First-principles data

Q: What does DFT (r2SCAN) give for a self-trapped electron in K3B6O10Br (space group R3m)?
A: The polaron binding energy is 0.92 eV, the trap level below the conduction band edge is 3.45 eV, the distortion energy E_dist is 2.53 eV and the hopping barrier is 0.92 eV.